Simulation summary

| Formula | Symmetry | Functional | Calculated blueshift of the absorption onset from the bandgap [eV] | Direct absorption onset at α = 10 μm⁻¹ [eV] | Direct optical absorption coefficient α at λ = 589 nm [per μm] | Ideal solar cell efficiency η (thickness L = 0.5 μm, direct absorption) [%] |
|---|---|---|---|---|---|---|
| Na₃PbF₆ | #146 | r²SCAN shifted to the HSE06 gap | 0.29 | 1.57 | 0.00 | 6.1 |
| ordered Hg₀.₅Zn₀.₅S | #8 | r²SCAN shifted to the HSE06 gap | 0.08 | 2.78 | 5.6 | 28.8 |